DFT results

r2SCAN+rVV10 gives CsMgInCl$_{6}$ (P312) a V$_{zz}$(Cs) of -7.60 ×10²¹ V/m², a Cs-site field-gradient asymmetry parameter of 0.00, a magnitude of the Cs quadrupole coupling constant of 0.630 MHz, a Cs NQR frequency ν$_{NQR}$ (highest line) of 0.135 MHz, a V$_{zz}$(Mg) of 0.011 ×10²¹ V/m² and a Mg-site field-gradient asymmetry parameter of 0.00.
r2SCAN+rVV10 gives Sr$_{3}$Ce$_{2}$HfP$_{6}$ (C2/m) a V$_{zz}$(Hf) of 1.25 ×10²¹ V/m², a Hf-site field-gradient asymmetry parameter of 0.11, a magnitude of the Hf quadrupole coupling constant of 102 MHz and a Hf NQR frequency ν$_{NQR}$ (highest line) of 21.9 MHz.